r²SCAN run on Al1 Ru5 Sc4 (#123) finished: spin polarization at EF = -8 %
r2SCAN+U run on Ag2 Cu1 O4 Rh1 (#10) finished: spin polarization at EF = 96 %
r²SCAN run on As6 Rh7 Yb4 (#229) finished: spin polarization at EF = -68 %
r²SCAN run on Ba1 Ca5 Sr6 (#71) finished: spin polarization at EF = -18 %
r2SCAN+U run on Li2 Ni1 O6 Rh2 (#12) finished: spin polarization at EF = 100 %